Formula; Space group; Functional; Specific heat c at T = 300 K [kJ/(kg K)]; Electronic specific heat Cel [J/(mol K)]
MnP-type NiSi; Pnma; r2SCAN; 0.512; 0.4
rock-salt hafnium monocarbide (HfC); Fm3̄m, #225; r2SCAN; 0.201; 0.2
Ba₃Si₄; P4₂/mnm, #136; r2SCAN; 0.315; 0.7
Hf₂S (dihafnium sulfide); P6₃/mmc, #194; r2SCAN; 0.182; 0.9
MnFe₂Sn₃; Cmmm, #65; r2SCAN; 0.284; 2.4
Hf5Ge3; P63/mcm; r2SCAN; 0.176; 2.4
Rh2P; Fm-3m; r2SCAN; 0.290; 0.6
Ta₅N₆; P6₃/mcm, #193; r2SCAN; 0.210; 2